First-principles data

HSE06+D3 gives LiCdI₃ (space group P3m1) a total spin moment of 0.00 μB/formula unit.